Calculations on a film of P4/nmm ZrSiS(001) on Fm-3m TaN(100) with r²SCAN+rVV10 yield a work of separation of 1.17 J/m², a shortest distance across of 2.68 Å and a contact potential of 1.61 eV.

Calculations on a film of F-43m AlAs(110) on F-43m BeS(110) with r²SCAN+rVV10 yield a work of separation of 0.177 J/m², a shortest distance across of 2.26 Å and an interface dipole of 0.228 eV.